Calculated properties

orthorhombic Ba2FeO3 (space group #71)
functional: DFT-LDA
unit cell volume (Z = 2): 191.0 Å³

triclinic sodium disulfate (Na2S2O7) (space group #2)
functional: r2SCAN meta-GGA
unit-cell volume (44 atoms): 550.4 Å³
volume per atom: 12.51 Å³

In5GaAl2N4P4 (space group Pm)
functional: DFT (PBEsol)
unit cell volume: 291.9 Å³
number of formula units Z: 1

orthorhombic Hf3O8Ti (space group #21)
functional: DFT (PBEsol)
conventional cell volume: 317.2 Å³
number of atoms in the cell: 24
volume per atom: 13.22 Å³